- GeSe₂F₅ (C2/m, No. 12): r2SCAN+rVV10 plasma frequency 1.71 eV, rms band velocity at the Fermi level 3.97 ×10⁵ m/s, λ × ρ0 66.8 ×10⁻¹⁶ Ω m², minimum plasma frequency 0.09 eV, maximum Drude plasma frequency 2.95 eV, ρ0λ along the best axis 22.4 ×10⁻¹⁶ Ω m²
- ScZnSn (P6₃/mmc, No. 194): PBEsol + spin-orbit coupling superconducting critical temperature Tc at μ* = 0.10 0.00 K, superconducting critical temperature Tc at μ* = 0.16 0.00 K
- Li₈CoO₆ (P6₃cm, No. 185): r2SCAN+U theoretical density 2.51 g cm⁻³, energy above the convex hull of competing phases 26 meV per atom
- CaMg3Au (P21/m): DFT-r2SCAN Bader volume averaged over Ca sites 15.5 Å3, Bader volume averaged over Mg sites 18.6 Å3, Bader volume averaged over Au sites 48.2 Å3
- CoW/a-HfO₂ gate stack: r2SCAN with HSE06 band edges (remark: a learned potential made the glass; doubtful) Schottky barrier to the valence band 3.637 eV
- NaYUS₄ (Imma, No. 74): r2SCAN+rVV10 splitting between the top valence band and the next same-spin band 0.09 eV
- CoP₂ (P2₁/c, No. 14): DFT-r2SCAN (remark: without LO-TO splitting) highest-frequency Γ mode without LO–TO splitting 496 cm-1
- Cu₆GaSn (Pmm2, No. 25): DFT-r2SCAN product of resistivity and electron mean free path along the least favourable axis 9.43 ×10⁻¹⁶ Ω m²
- Mo₃Co₄Sn₂ (P-3m1, No. 164): AM05 magnetic moment per atom 0.6 μB per atom
- Ce₂AcUS₈ (Pmmm, No. 47): DFT-r2SCAN convex hull distance ΔE_hull 76 meV per atom, atomization energy per atom 5.36 eV atom⁻¹, theoretical density 5.69 g cm⁻³, formation energy E_f calculated with spin–orbit coupling (SOC) -1.982 eV atom⁻¹
- Li₂ZrP₂ (P-3m1, No. 164): DFT-r2SCAN product of resistivity and electron mean free path along the least favourable axis 858 ×10⁻¹⁶ Ω m²
- Tl₂HfO₃ (Cmcm, No. 63): r2SCAN+rVV10 magnetic moment per atom 0.0 μB per atom